DFT results

DFT-r2SCAN run on Dy1 Ga4 V2 (space group No. 139) finished: density = 7.81 g/cm^3, E_hull (compound itself excluded from the hull) = -16 meV/atom, DOS at the Fermi level = 0.52 per eV per atom
DFT-r2SCAN run on Al6 Co1 Zn2 (space group No. 189) finished: density = 4.405 g/cm^3, average distance from each atom to its closest neighbor = 2.506 Å, lattice constant a = 6.993 Å, unit-cell edge length c = 3.130 Å, average nearest-neighbor distance at the 9-coordinate Zn site = 2.685 Å
DFT-r2SCAN run on Al1 Sc2 Zn3 (space group No. 69) finished: density = 4.97 g/cm^3
r2SCAN+rVV10 run on MoPd2 (space group Immm) finished: density = 11.67 g/cm^3, E_hull (compound itself excluded from the hull) = -17 meV/atom, cohesive energy per atom = 5.05 eV per atom, DOS at the Fermi level = 0.66 per eV per atom
DFT-r2SCAN run on Cl3 N1 Pr2 (space group No. 72) (remark: elastically unstable) finished: density = 4.59 g/cm^3
DFT-r2SCAN run on Ag3 Ga1 Zn12 (space group No. 123) finished: density = 8.19 g/cm^3
r2SCAN+rVV10 run on amorphous In72Si22Ge6 oxide (remark: a learned potential made the glass) finished: density = 5.73 g/cm^3
DFT-r2SCAN run on La3PdAu3 (space group Imm2) finished: density = 10.1 g/cm^3